First-principles data

formula	space group	method	B0 [GPa]
Sc5Te3	P63/mcm	r2SCAN	74